Simulation summary

## AcOCl (P4/nmm), electrons
r2SCAN + spin-orbit coupling results
peak relaxation-time-normalized power factor at 300 K: 3.2 ×10¹⁰ W/(m K² s)
peak relaxation-time-normalized power factor at 600 K: 8.8 ×10¹⁰ W/(m K² s)
peak relaxation-time-normalized power factor at 900 K: 16 ×10¹⁰ W/(m K² s)

## Al2ZrO5 (Pmmn)
AFQMC on cohesion (with the RPA's size correction) results
cohesive energy from auxiliary-field quantum Monte Carlo: 6.77 eV/atom
relative correlation contribution to the cohesive energy: 30 %

## Sc₆GeAs₂S₃ (C2/m)
r²SCAN results
main component V_zz of the EFG tensor at Ge: -0.68 ×10²¹ V/m²
germanium electric field gradient (EFG) asymmetry parameter: 0.66
Ge quadrupolar coupling constant C_Q (absolute value): 3.20 MHz
highest nuclear quadrupole resonance frequency of germanium: 0.514 MHz
main component V_zz of the EFG tensor at As: 0.56 ×10²¹ V/m²
arsenic electric field gradient (EFG) asymmetry parameter: 0.04

## Ge₂Si₇C (R3m)
PET-OMAD-S (machine-learned potential) results
remark: without LO-TO splitting
highest optical phonon frequency at Γ: 734 cm⁻¹

## monoclinic gallia, V_Ga–V_O complex
r²SCAN results
remark: a lower state of v_Ga–v_O(+2) may be missing; v_Ga–v_O can rearrange into a lower defect
(+2/0) transition level above the valence band: 0.19 eV

## NaTl3Mn2Cl8 (P-3m1)
r2SCAN+U+rVV10 results
nearest-neighbour bond length d(Mn–Cl): 2.31 Å
nearest-neighbour bond length d(Na–Cl): 2.67 Å
nearest-neighbour bond length d(Tl–Cl): 2.94 Å

## rhombohedral arsenic, freestanding sheet, 2 monolayers
HSE06+D3(BJ) results
calculated band gap E_g: 1.50 eV
experiment: bulk As (amorphous): band gap = 1.18 eV (300 K)

## Na2AgAl4Ge2 (I4/mmm), spin-orbit: if heavy
r²SCAN results
electron-phonon resistivity at 300 K along the direction of highest conductivity: 16.85 μΩ·cm
ratio of the largest to the smallest principal resistivity: 11.92
electrical resistivity due to phonon scattering at 77 K in the Ziman approximation, using r2SCAN with any correction for spin-orbit interaction: 3.67 μΩ·cm
r2SCAN phonon-limited temperature coefficient of resistivity α at 300 K with any correction for spin-orbit coupling: 0.374 % per K
r2SCAN Drude scattering time τ of electrons at 300 K, including any SOC correction: 17.4 fs
r²SCAN intraband plasma frequency with spin-orbit coupling correction, if any: 3.41 eV

## SnTi₂Hf₃B₈ (P6̄m2)
r²SCAN results
electron-phonon resistivity at 300 K along the direction of highest conductivity: 8.70 μΩ·cm
ratio of the largest to the smallest principal resistivity: 1.97
Ziman resistivity ρ_e-ph at T = 77 K (r²SCAN): 0.85 μΩ·cm
r2SCAN phonon-limited TCR at 300 K: 0.467 % per K
r2SCAN Drude scattering time τ at 300 K: 34.2 fs
ħω_p (r²SCAN): 3.71 eV

## Ag₃PS₄(010) grown on Ag₂BaS₂(0001)
r2SCAN+rVV10 results
work of interfacial separation: 0.60 J m-2
shortest interfacial contact distance: 2.49 Å
interface dipole potential step ΔV: 0.60 eV

## ordered Sn₀.₅Si₀.₅O₂ (R3m)
HSE results
remark: doubtful: the cells may differ in a second way, such as a distortion that only some of them made, so their differences needn't come from the stated change
calculated band gap E_g: 4.65 eV

## Zr₂AuAg₃K₄S₈ (C2)
GGA-PBEsol results
remark: doubtful
harmonic mean of the directional hole effective masses: 0.772 m_e